Compound & Symmetry & Theory & Result \\
\hline
MoPd4 & R-3m & MACE-MPA-0 (machine-learned potential) & cell volume V (hexagonal axes) 230.4 Å³; number of atoms in the cell 15 \\
monoclinic W$_{18}$O$_{49}$ & P2/m, monoclinic & PET-OMATPES (a learned potential that was trained on r2SCAN), at its own relaxed structure and not DFT's & cell volume 889.8 Å³; number of formula units Z 1 \\
C15 CaIr2 & Fd-3m & PET-OMAD-S (machine-learned potential) & volume of the conventional unit cell (24 atoms) 419.2 Å³ \\
tetragonal LiIn$_5$ & P4/mmm, tetragonal & r2SCAN & unit cell volume (Z = 1) 144.8 Å³; volume per atom 24.13 Å³ \\
tetragonal Lu$_6$Cr$_3$Th$_{11}$O$_{40}$ & P$\bar{4}$2m, tetragonal & r2SCAN & unit cell volume 829.2 Å³; number of formula units Z 1 \\
monoclinic Cs$_2$Ga$_2$As$_2$O & C2/m, monoclinic & MACE-MPA-0 (machine-learned potential) & cell volume (Z = 2) 390.1 Å³; volume per atom 27.87 Å³ \\
BaAl2O4 & P21/c & r2SCAN & conventional cell volume (56 atoms) 829.4 Å³ \\
tetragonal Ta$_5$Zr$_2$ & I4/mmm, tetragonal & PBEsol & unit-cell volume 264.8 Å³; number of atoms in the cell 14; volume per atom 18.92 Å³ \\
cubic MgMnO$_2$ & Fd$\bar{3}$m, cubic & r2SCAN+U & unit cell volume (Z = 16) 649.6 Å³; volume per atom 10.15 Å³ \\
monoclinic Rb$_3$MoO$_4$ & P2$_1$/c, monoclinic & r2SCAN+U & conventional cell volume (32 atoms) 667.8 Å³ \\
tetragonal Zr$_2$PbSiO$_8$ & I$\bar{4}$m2, tetragonal & PBEsol & cell volume (Z = 2) 298.4 Å³; volume per atom 12.43 Å³ \\
BaCaC₂O₆ & R3̄m & PBEsol+D3(BJ) & unit cell volume (hexagonal axes) 408.1 Å³; number of formula units Z 3; volume per atom 13.60 Å³ \\